{"compound": "ZnInGaTe2Se2", "space_group": "P1", "method": "r²SCAN+rVV10 and r²SCAN", "position of the strongest Raman peak [cm^-1]": 119, "area percentage of the strongest Raman peak": 40, "absolute Raman efficiency of the dominant peak [×10⁻⁹ per cm per sr]": 5500, "Raman scattering efficiency integrated over the whole spectrum [×10⁻⁹ per cm per sr]": 14000, "mean optical dielectric constant": 7.80}
{"compound": "Ni4Zn5", "space_group": "I4/mmm", "method": "r2SCAN", "shear modulus [GPa]": 58.9, "Young's modulus [GPa]": 157, "Poisson's ratio σ": 0.33, "density [g cm⁻³]": 8.73, "bulk modulus B [GPa]": 157, "universal anisotropy factor AU": 1.6}
{"compound": "HfZr5N6", "space_group": "C2/m", "method": "r2SCAN", "Hf 5d PDOS at EF (states/eV/Hf atom)": 0.36, "Zr 4d PDOS at EF (states/eV/Zr atom)": 0.52, "N 2p PDOS at EF (states/eV/N atom)": 0.11}
{"compound": "Cd3In2GaP3Se3", "space_group": "Cm", "method": "r2SCAN", "harmonic average of the effective mass of holes over crystal directions [mₑ]": 0.191, "highest Gamma-point phonon wavenumber of the calculated cell [cm^-1]": 345.4, "excess enthalpy over a mechanical mixture of R3m CdInPSe and R3m CdGaPSe [meV atom⁻¹]": -2.790}